HSEsol gives YCo3B2 (P6/mmm) a unit cell volume (6 atoms) of 61.62 Å³ and a volume per atom of 10.27 Å³. OFR2 predicts that Hf3Al5B (R32) has a unit cell volume (hexagonal axes) of 434.0 Å³ and a number of formula units Z of 3. r2SCAN gives Fe2Pd7 (C2/m) a volume of the conventional unit cell (Z = 2) of 261.0 Å³ and a volume per atom of 14.50 Å³. HSE06 gives V5Ga (P2/m) a volume of the unit cell (Z = 1) of 79.73 Å³.